Calculated properties

CdSnP<sub>2</sub>(110) [I-42d] deposited on AlGaAs<sub>2</sub>(100) [P-4m2] [zincblende (110)] by r2SCAN+rVV10 with HSE06 band edges (remark: not checked against measurements) => band offset VBM(CdSnP<sub>2</sub>) − VBM(AlGaAs<sub>2</sub>) -0.10 eV, band offset CBM(CdSnP<sub>2</sub>) − CBM(AlGaAs<sub>2</sub>) -0.65 eV
Ba4CaZn5 (space group P4/mmm) by r2SCAN => V<sub>zz</sub>(Ca) 3.00 ×10²¹ V/m², η of the EFG at Ca 0.00, magnitude of the Ca quadrupole coupling constant 2.96 MHz, highest zero-field quadrupole resonance frequency of the Ca nuclei 0.633 MHz
Ca<sub>2</sub>Mg(CO<sub>3</sub>)<sub>3</sub> (space group P31c, No. 159) by r2SCAN => C11 175 GPa, C12 80.3 GPa, C13 57.6 GPa, C33 117 GPa, C44 18.3 GPa, C15 5.2 GPa
Y<sub>4</sub>C<sub>5</sub>(110) [Pbam] on a CdSe(11-20) [P6<sub>3</sub>mc] substrate by r2SCAN+rVV10 (remark: this method failed a lab check: work of separation) => work of interfacial separation 1.09 J/m^2
S (space group C2221) by r2SCAN+rVV10 => m<sub>e</sub>*[001] 0.37 m_0, electron effective mass along b 0.84 m_0, effective electron mass in the a direction 5.9 m_0
matlockite-type gadolinium oxide chloride, -1.5% uniaxial deformation along [001] by r2SCAN => calculated electronic band gap 4.3 eV
C<sub>5</sub>H<sub>12</sub>CdCl<sub>3</sub>N (space group Cc, No. 9) by r2SCAN+rVV10 => B/G ratio 1.84, speed of longitudinal sound waves 3.71 km/s, transverse speed of sound 2.08 km/s, average elastic wave velocity v<sub>m</sub> 2.32 km/s, Debye temperature 316 K, minimum lattice thermal conductivity 0.92 W m-1 K-1
Ba2Ni4CuSi4 (space group C2/m) by r2SCAN => small-sphere absorption in water over the 400–700 nm range 25 μm²/μm³, small-sphere absorption in water over the 700–1350 nm range 7.1 μm²/μm³
ZrP<sub>2</sub>S<sub>6</sub> (space group P4<sub>2</sub>/m, No. 84), H in an interstitial position, growth conditions giving the lowest defect formation energy by r2SCAN with HSE06 band edges => defect formation energy at mid-gap 1.20 eV
C12H12BBrCdN8 (space group P4/n) by r2SCAN+rVV10 => B/G ratio 2.21, speed of longitudinal sound waves 4.29 km/s, transverse speed of sound 2.28 km/s, average elastic wave velocity v<sub>m</sub> 2.55 km/s, Debye temperature 346 K, minimum lattice thermal conductivity 1.0 W m-1 K-1
WPdPt4 (space group Pmmm) by r2SCAN => elastic shear modulus 102 GPa, Young modulus 271 GPa, Poisson's ratio σ 0.33, ρ 19.5 g/cm3, bulk modulus −V(∂P/∂V) 268 GPa, universal anisotropy 0.59
Sm4Pd4Si3 (space group C2/c) by r2SCAN => N_5d(E<sub>F</sub>) of Sm in states/(eV·Sm atom) 0.76, N_4d(E<sub>F</sub>) of Pd in states/(eV·Pd atom) 0.18, N_3p(E<sub>F</sub>) of Si in states/(eV·Si atom) 0.33